DFT results

With HSE12, we obtain for Sc3GeSe2 (Immm) (uniaxial strain ε = -1.5% along [100]) a lowest ω_opt(Γ) (< 0 if imaginary) of 110.0 cm^-1.
With r2SCAN meta-GGA, we obtain for magnesium metagermanate ilmenite (uniaxial strain ε = -2% along [0001]) a lowest ω_opt(Γ) (< 0 if imaginary) of 208.7 cm^-1, a ⟨ε∞⟩ of 3.388, a long-wavelength index of refraction (isotropic average) of 1.841 and a refractive index difference ne − no of -0.092. In experiments on unstrained MgGeO3 (phase not stated), the refractive index is 1.759 (at 589 nm, greatest principal value).